Q: What does PET-OMat-S (machine-learned potential) give for Sc3RuAg2 (P4/mmm) (-1% uniaxial strain along [001]) (remark: without LO-TO splitting)?
A: The maximum zone-center phonon frequency (no LO-TO splitting) is 288 cm-1.

Q: What does SOGGA give for Co3Ag2Al (C2/m)?
A: The density of states within about 0.2 eV of the Fermi energy is 0.861 states/eV per atom, the spin polarization near E$_F$ is -58.11 % and the largest single-site spin moment (m$_{max}$) is 1.713 Bohr magnetons.

Task: estimate the r²SCAN + spin-orbit coupling result for WO$_3$ (No. 57).
Answer: intrinsic conductivity per unit relaxation time (σ/τ) at T = 900 K 0.00026 ×10¹⁸ per Ω m s

Q: What does r²SCAN+rVV10 give for Re$_2$OCl$_8$ (No. 12)?
A: The hull distance is 25 meV atom⁻¹, the cohesive energy E$_c$ is 3.63 eV/atom, the ρ$_{calc}$ is 4.04 g/cm3 and the SOC-corrected formation energy is -0.957 eV/atom.

Q: What does DFT (PBEsol) give for ScHgIn2 (P4/mmm)?
A: The ΔE$_f$ is -0.41 eV/atom.

Q: What does r²SCAN+rVV10 give for Nb$_2$PdSe$_6$ (No. 12)?
A: The CIELAB lightness is 68, the CIE 1976 a* coordinate is 1, the CIELAB yellow-blue coordinate b* is 0.00 and the colour coordinate C* (CIELAB) is 1.

Q: What does DFT (r2SCAN) give for Ba$_3$LaIrO$_6$ (No. 167)?
A: The highest polar longitudinal optical phonon frequency is 533 cm-1.

Q: What does r²SCAN+U and HSE06 give for Mn$_2$VO$_3$(PO$_4$) (No. 8)?
A: The longitudinal piezoelectric e constant maximised over direction is 2.22 C m⁻², the maximum d$_{33}$ over all directions is 61.1 pC/N, the maximum shear piezoelectric charge constant is 77.8 pC/N, the absolute value of the hydrostatic piezoelectric modulus d$_h$ is 26.9 pC/N, the highest longitudinal piezoelectric coefficient g is 247 mV m/N and the maximum thickness-mode electromechanical coupling coefficient k_t² is 32.6 %.

Q: What does hybrid DFT (HSE06) give for perovskite NaVF$_3$?
A: The size of the largest magnetic moment inside any vanadium atomic sphere is 2.28 Bohr magnetons.

Task: estimate the DFT (r2SCAN) result for TmP5O14 (C2/c).
Answer: effective mass of conduction electrons along a direction inclined 3° to the reciprocal lattice vector a* 0.52 m_0, electron effective mass m$_e$* along the b direction 0.53 m_0 and m$_e$* (3° from [001]) 0.60 m_0

Q: What does MACE-MPA-0 (machine-learned potential) give for Ru$_2$Ga$_2$Ge (No. 164)?
A: The ΔE$_f$ is -0.22 eV/atom.

Q: What does r²SCAN with HSE06 band edges give for a N atom occupying an O lattice site in BiMgVO$_5$ (No. 14) (Wyckoff position 4e at (0.3, 0.57, 0.83))?
A: The number of unpaired electrons (q = +2) is 1, the number of unpaired electrons (q = 0) is 1 and the number of unpaired electrons (q = -1) is 0.00.